Computed values

| Crystal | Space group | Method | Result |
|---|---|---|---|
| Pm-3m PrMg(100) on Cmmm BiTi8O7(010) | - | r2SCAN+rVV10 | work per unit area to separate the interface into two free surfaces 1.74 J/m2; shortest nearest-neighbor distance across the interface 2.38 angstrom; CPD -1.59 eV |
| Ir16ZnSr7O48 | P31m | r²SCAN | E_f -1.32 eV atom⁻¹ |
| orthorhombic BaSiO3(001)/tetragonal SnO2(100) stack, lattice match 2 | - | r2SCAN+rVV10 | work per unit area to separate the interface into two free surfaces 1.11 J/m2; shortest nearest-neighbor distance across the interface 2.10 angstrom; interface dipole -3.54 eV |
| C2H8N10 | P21/c | r2SCAN+rVV10 shifted to the HSE06 gap | optical absorption edge at 1 μm⁻¹ (direct transitions only) 5.75 eV; calculated absorption threshold measured from the band-gap energy 0.23 eV; optical absorption edge at 10 μm⁻¹ (direct transitions only) 5.81 eV; absorption coefficient at 589 nm from direct transitions 0.00 per μm; ideal solar cell efficiency for a 0.5 μm thick absorber with direct absorption only 0.0 % |